DFT results

C₆H₈Li₂O₁₀S₂ [P1̄] by r2SCAN+rVV10 => cell volume 542.1 Å³, number of formula units Z 2, volume per atom 9.680 Å³